First-principles data

DFT (r2SCAN) predicts that Gd2O7Pb2 in Fd-3m has a 4f orbital population per Gd atom (occupied states) of 7.1, a gadolinium 4f band centre (filled states only, valence band top at zero) of -2.73 eV, a 2p orbital population per O atom (occupied states) of 4.9 and an oxygen 2p band centre (filled states only, valence band top at zero) of -2.05 eV.
r²SCAN+rVV10 predicts that Cs3Ag2BiBr8 in P-3m1 has a 6p orbital population per Bi atom (occupied states) of 2.1, a 4p orbital population per Br atom (occupied states) of 5.6 and a bromine 4p band centre (filled states only, valence band top at zero) of -1.89 eV.
DFT (r2SCAN) gives Co3NdP2 in Pmmn a 5d orbital population per Nd atom (occupied states) of 2.6, an occupied Nd 5d band center relative to the Fermi level of -3.13 eV, a 3d orbital population per Co atom (occupied states) of 7.9, an occupied Co 3d band center relative to the Fermi level of -2.08 eV, a 3p orbital population per P atom (occupied states) of 3.7 and an occupied P 3p band center relative to the Fermi level of -4.83 eV.
r²SCAN+rVV10 predicts that PdB2S4O16 in P-1 has a 2p orbital population per O atom (occupied states) of 4.6 and an oxygen 2p band centre (filled states only, valence band top at zero) of -4.49 eV.
r²SCAN+U gives Er5Mo2O12 in C2 a 5d orbital population per Er atom (occupied states) of 1.2, an erbium 5d band centre (filled states only, valence band top at zero) of -3.86 eV, a 4d orbital population per Mo atom (occupied states) of 3.7, a molybdenum 4d band centre (filled states only, valence band top at zero) of -4.66 eV, a 2p orbital population per O atom (occupied states) of 4.9 and an oxygen 2p band centre (filled states only, valence band top at zero) of -3.58 eV.
DFT (r2SCAN) predicts that Na2Mg2NiH6 in Pnma has a 3d orbital population per Ni atom (occupied states) of 9.1, a nickel 3d band centre (filled states only, valence band top at zero) of -1.47 eV, a 1s orbital population per H atom (occupied states) of 1.5 and a hydrogen 1s band centre (filled states only, valence band top at zero) of -4.58 eV.
r²SCAN+U predicts that Mn3O8Zn2 in P63mc has a 3d orbital population per Zn atom (occupied states) of 9.9, a zinc 3d band centre (filled states only, valence band top at zero) of -4.49 eV, a 3d orbital population per Mn atom (occupied states) of 4.8, a manganese 3d band centre (filled states only, valence band top at zero) of -4.23 eV, a 2p orbital population per O atom (occupied states) of 5.0 and an oxygen 2p band centre (filled states only, valence band top at zero) of -3.34 eV.
DFT (r2SCAN) gives plutonium diboride in P6/mmm a 6d orbital population per Pu atom (occupied states) of 2.3, an occupied Pu 6d band center relative to the Fermi level of -3.52 eV, a 5f orbital population per Pu atom (occupied states) of 5.2, an occupied Pu 5f band center relative to the Fermi level of -1.18 eV, a 2p orbital population per B atom (occupied states) of 2.2 and an occupied B 2p band center relative to the Fermi level of -3.29 eV.